Simulation summary

Crystal, Symmetry, Method, Result
Ta3W2Os, #65, "the Boltzmann equation for a metal (on r2SCAN's electron-phonon coupling, with PBEsol's spin-orbit correction)", "mean free path of electrons at 300 K in r2SCAN, with any correction for spin-orbit coupling 14.0 nm; phonon-limited resistivity at 300 K in r2SCAN, with any correction for spin-orbit coupling 11.28 μΩ cm; resistivity at 300 K of a square wire 8 nm wide in r2SCAN, with any correction for spin-orbit coupling 27.0 μΩ cm; Drude lifetime of the electrons at 300 K in r2SCAN, with any correction for spin-orbit coupling 18.0 fs; ratio of the highest to the lowest resistivity by direction 1.08; phonon-limited resistivity at 300 K along the best direction 10.91 μΩ cm"
YSc2O4, #63, "phonons alone in r2SCAN, at 300 K", "mean free path of electrons at 300 K in r2SCAN, with any correction for spin-orbit coupling 5.7 nm; phonon-limited resistivity at 300 K 56.85 μΩ cm"
YNi2Ge3, #139, "phonons alone in r2SCAN, at 300 K", "mean free path of electrons at 300 K in r2SCAN, with any correction for spin-orbit coupling 4.7 nm; phonon-limited resistivity at 300 K 31.08 μΩ cm"
Zr5As2Te4, #166, "the Boltzmann equation for a metal (on r2SCAN's electron-phonon coupling, with PBEsol's spin-orbit correction)", "mean free path of electrons at 300 K in r2SCAN, with any correction for spin-orbit coupling 4.6 nm; phonon-limited resistivity at 300 K in r2SCAN, with any correction for spin-orbit coupling 136.09 μΩ cm; resistivity at 300 K of a square wire 8 nm wide in r2SCAN, with any correction for spin-orbit coupling 129.5 μΩ cm; Drude lifetime of the electrons at 300 K in r2SCAN, with any correction for spin-orbit coupling 9.7 fs; ratio of the highest to the lowest resistivity by direction 7.50; phonon-limited resistivity at 300 K along the best direction 96.77 μΩ cm"
ZrNbAl6, P4/mmm, "phonons alone in r2SCAN, at 300 K", "mean free path of electrons at 300 K in r2SCAN, with any correction for spin-orbit coupling 17.5 nm; phonon-limited resistivity at 300 K 17.80 μΩ cm"
HfGeSe, #129, "the Boltzmann equation for a metal (on r2SCAN's electron-phonon coupling, with PBEsol's spin-orbit correction)", "mean free path of electrons at 300 K in r2SCAN, with any correction for spin-orbit coupling 23.5 nm; phonon-limited resistivity at 300 K 26.73 μΩ cm; resistivity at 300 K of a square wire 8 nm wide in r2SCAN, with any correction for spin-orbit coupling 83.6 μΩ cm; Drude lifetime of the electrons at 300 K in r2SCAN, with any correction for spin-orbit coupling 37.0 fs; ratio of the highest to the lowest resistivity by direction in r2SCAN, with any correction for spin-orbit coupling 5.67; phonon-limited resistivity at 300 K along the best direction in r2SCAN, with any correction for spin-orbit coupling 19.39 μΩ cm"
ZrTiN2, P4/mmm, "phonons alone in r2SCAN, at 300 K", "mean free path of electrons at 300 K in r2SCAN, with any correction for spin-orbit coupling 2.8 nm; phonon-limited resistivity at 300 K in r2SCAN, with any correction for spin-orbit coupling 25.14 μΩ cm"